| formula | symmetry | method | remark | result |
|---|---|---|---|---|
| MnCu4Zn15 | P4/mmm | r2SCAN | - | unit cell volume (Z = 1) 265.2 Å³; volume per atom 13.26 Å³ |
| MgPb3S2Se2 | R3m | MACE-MPA-0 (machine-learned potential) | - | unit cell volume (hexagonal axes) 631.0 Å³; number of atoms in the cell 24 |
| Ca4Cu4SbAs3 | I4mm | PBEsol | - | unit cell volume 472.8 Å³; number of formula units Z 2 |
| Mn3Ni | Pm-3m | r2SCAN | doubtful | unit cell volume 41.32 Å³; number of atoms in the cell 4 |
| Ta3W3C5 | Cm | PBEsol | - | unit cell volume 249.5 Å³; number of atoms in the cell 22; volume per atom 11.34 Å³ |
| NdFeTe3 | Cmcm | r²SCAN+rVV10 | - | unit cell volume (20 atoms) 532.6 Å³ |
| TaPtSSe3 | P3m1 | HSE06+D3(BJ) | - | unit cell volume 119.9 Å³; number of formula units Z 1 |
| Ir2Ag | I4/mmm | LDA | - | unit cell volume 87.90 Å³; number of formula units Z 2 |
| GeIrTe | Pbca | r2SCAN | - | unit cell volume (24 atoms) 478.8 Å³ |
| HfZrTi2O8 | Cmm2 | PBEsol | - | unit cell volume 274.3 Å³; number of atoms in the cell 24 |
| BaPb3Sb2O | I4mm | r²SCAN0+SOC | - | unit cell volume 418.8 Å³; number of formula units Z 2 |
| Ge5Si2C | Cmm2 | HSE06 | - | unit cell volume 301.4 Å³; number of atoms in the cell 16 |
| LaSeCl | Pmmn | rev-vdW-DF2 | - | unit cell volume (Z = 2) 175.4 Å³ |
| Hf2TiNb2N5 | Immm | PBE | - | unit cell volume 219.0 Å³; number of formula units Z 2 |
| Mg3ZnSn3 | Cmmm | r2SCAN | - | unit cell volume (Z = 4) 653.8 Å³; volume per atom 23.35 Å³ |
| C14 ScOs2 | - | BEEF-vdW | - | unit cell volume 201.8 Å³; number of atoms in the cell 12 |